Simulation summary

| Crystal | Space group | Functional | Result | measured |
|---|---|---|---|---|
| BaPtIn2 | Cmcm | PBEsol + spin-orbit coupling | electron-phonon interaction constant λel-ph 0.33; percentage of the electron-phonon coupling constant λ from the three lowest branches 26 %; critical temperature for superconductivity 0.00 K; Tc^aniso 0.00 K; γ (with electron-phonon mass enhancement) 5.1 mJ/(K² mol of formula units); Fermi-level density of states g(EF) summed over spin 0.41 per eV per atom | - |
| Hf2Pd | I4/mmm | r2SCAN | electron-phonon interaction constant λel-ph 0.36; percentage of the electron-phonon coupling constant λ from the three lowest branches 54 %; critical temperature for superconductivity 0.00 K; Tc^aniso 0.15 K; γ (with electron-phonon mass enhancement) 5.4 mJ/(K² mol of formula units); Fermi-level density of states g(EF) summed over spin 0.56 per eV per atom | - |
| LaPt | Cmcm | PBEsol + spin-orbit coupling | electron-phonon interaction constant λel-ph 0.41; percentage of the electron-phonon coupling constant λ from the three lowest branches 41 %; critical temperature for superconductivity 0.18 K; Tc^aniso 0.19 K; Tc (McMillan) 0.21 K; Allen–Dynes Tc 0.21 K | - |
| CrMnIr2 | P4/mmm | PBEsol | minority-spin electron-phonon coupling constant λ 0.45; λtr (minority spin) 0.51 | - |
| Mn3B4 | Immm | PBEsol | minority-spin electron-phonon coupling constant λ 0.49; λtr (minority spin) 0.52 | - |
| Sc4AgGa3 | P4/mmm | r2SCAN | electron-phonon interaction constant λel-ph 0.30; percentage of the electron-phonon coupling constant λ from the three lowest branches 44 %; critical temperature for superconductivity 0.00 K; Tc^aniso 0.00 K; γ (with electron-phonon mass enhancement) 15 mJ/(K² mol of formula units); Fermi-level density of states g(EF) summed over spin 0.62 per eV per atom | - |
| B2 HfRu | Pm-3m | r2SCAN | electron-phonon interaction constant λel-ph 0.11; percentage of the electron-phonon coupling constant λ from the three lowest branches 39 %; critical temperature for superconductivity 0.00 K; Tc^aniso 0.00 K; γ (with electron-phonon mass enhancement) 0.89 mJ/(K² mol of formula units); Fermi-level density of states g(EF) summed over spin 0.17 per eV per atom | - |
| Sc2Ni2Sn | P4/mbm | PBEsol + spin-orbit coupling | electron-phonon interaction constant λel-ph 0.40; percentage of the electron-phonon coupling constant λ from the three lowest branches 21 %; critical temperature for superconductivity 0.30 K; Tc^aniso 0.40 K; Tc (McMillan) 0.35 K; Allen–Dynes Tc 0.36 K | - |
| SrPtGe3 | I4mm | PBEsol + spin-orbit coupling | electron-phonon interaction constant λel-ph 0.39; percentage of the electron-phonon coupling constant λ from the three lowest branches 29 %; critical temperature for superconductivity 0.19 K; Tc^aniso 0.20 K; Tc (McMillan) 0.22 K; Allen–Dynes Tc 0.22 K | superconducting temperature = 1 K (BaNiSn3 type, polycrystal, resistivity) |
| TiW3 | Immm | PBEsol + spin-orbit coupling | electron-phonon interaction constant λel-ph 0.34; percentage of the electron-phonon coupling constant λ from the three lowest branches 28 %; critical temperature for superconductivity 0.00 K; Tc^aniso 0.11 K; γ (with electron-phonon mass enhancement) 9.8 mJ/(K² mol of formula units); Fermi-level density of states g(EF) summed over spin 0.78 per eV per atom | - |
| rock-salt YSb | Fm-3m | PBEsol + spin-orbit coupling | electron-phonon interaction constant λel-ph 0.11; percentage of the electron-phonon coupling constant λ from the three lowest branches 34 %; critical temperature for superconductivity 0.00 K; Tc^aniso 0.00 K; γ (with electron-phonon mass enhancement) 0.79 mJ/(K² mol of formula units); Fermi-level density of states g(EF) summed over spin 0.15 per eV per atom | - |
| TmNi4P2 | P42/mnm | r2SCAN | electron-phonon interaction constant λel-ph 0.31; percentage of the electron-phonon coupling constant λ from the three lowest branches 8 %; superconducting critical temperature Tc in the absence of 4f moments 0.00 K; superconducting critical temperature Tc in anisotropic theory with 4f magnetism ignored 0.00 K; γ (with electron-phonon mass enhancement) 14 mJ/(K² mol of formula units); Fermi-level density of states g(EF) summed over spin 0.66 per eV per atom | - |